Crystal  Space group  Method  Remark  Result
Ge2BC2  I4/mmm  r2SCAN  -  unit cell volume 122.6 Å³; number of formula units Z 2
alpha-copper(II) orthovanadate  P-1  r2SCAN  -  unit cell volume (13 atoms) 155.3 Å³
theta-Al2O3  C2/m  rigid-ion Morse (force field)  -  unit cell volume (Z = 4) 178.7 Å³; volume per atom 8.935 Å³
V12ZnGe3  Pmmm  r2SCAN  -  unit cell volume 215.5 Å³; number of atoms in the cell 16
LiNbOsPb  F-43m  N12  -  unit cell volume 258.7 Å³; number of formula units Z 4; volume per atom 16.17 Å³
Ti2V2Al3  Cmmm  r2SCAN  -  unit cell volume 210.7 Å³; number of atoms in the cell 14
Ge2V2Te5  P-3m1  rev-vdW-DF2  -  unit cell volume (9 atoms) 231.7 Å³
TiMoAuAl  Pmmm  SevenNet-0 (machine-learned potential)  -  unit cell volume (4 atoms) 63.29 Å³
Sc2Ni2PbBi  P-4m2  r2SCAN  -  unit cell volume 120.1 Å³; number of formula units Z 1
Sr9Ir5O24  R-3c  r2SCAN  -  unit cell volume (hexagonal axes, 228 atoms) 3153 Å³
Y4S4TeSe  C2/m  PET-MAD-S 1.6 (machine-learned potential)  -  unit cell volume 581.1 Å³; number of formula units Z 2
Ti4Fe8SnC3  Pm-3m  PET-OMat-S (machine-learned potential)  -  unit cell volume (Z = 1) 173.7 Å³
MgYAuGa  F-43m  HSE06  -  unit cell volume (Z = 4) 327.9 Å³; volume per atom 20.49 Å³
Ca2ScAsS2  I4/mmm  HSE06  -  unit cell volume (12 atoms) 265.3 Å³
BaZn2O3  Immm  PBEsol  -  unit cell volume 157.5 Å³; number of atoms in the cell 12; volume per atom 13.13 Å³
Ba2CoB2O6  C2/m  HSE06  not the ground state  unit cell volume (Z = 2) 279.0 Å³; volume per atom 12.68 Å³
BaTaO3  Pm-3m  LDA  -  unit cell volume 66.23 Å³; number of formula units Z 1
Hf3TaPd2  P4mm  mBEEF  -  unit cell volume (Z = 1) 109.9 Å³
Hf3Cr2FeAu3Si6  F222  PBEsol  -  unit cell volume 922.8 Å³; number of formula units Z 4; volume per atom 15.38 Å³
ZrGeTe4  Cmc21  SevenNet-l3i5 (machine-learned potential)  -  unit cell volume (Z = 4) 769.0 Å³
lithium indium sulfide  Pmn2_1  rev-vdW-DF2  -  unit cell volume (Z = 2) 185.7 Å³
C15H10O2  P-1  HSE06+D3(BJ)  -  unit cell volume (54 atoms) 506.9 Å³
Sr2NiBiO6  I4/mmm  PET-OMAD-S (machine-learned potential)  -  unit cell volume 254.5 Å³; number of atoms in the cell 20; volume per atom 12.73 Å³
LiZnAs  P63mc  r2SCAN  -  unit cell volume 99.42 Å³; number of formula units Z 2; volume per atom 16.57 Å³
K2BrCl  R-3m  r2SCAN  -  unit cell volume (hexagonal axes, 12 atoms) 402.5 Å³
Zr2HfC3  Immm  r2SCAN  -  unit cell volume 154.5 Å³; number of atoms in the cell 12
Sr4BiSb  I4mm  PBEsol  -  unit cell volume (Z = 2) 445.3 Å³
Sc2AgGa  P4/mmm  PBEsol  -  unit cell volume 75.55 Å³; number of formula units Z 1
SnPTe3  P2_1/m  r2SCAN  -  unit cell volume 312.0 Å³; number of formula units Z 2; volume per atom 31.20 Å³
Rb3K2AgO2Te  P-4m2  AM05  -  unit cell volume 294.6 Å³; number of formula units Z 1
MgRh3  Imm2  r2SCAN  -  unit cell volume (8 atoms) 113.0 Å³
In4SnS4  Pa-3  r2SCAN  -  unit cell volume (72 atoms) 1974 Å³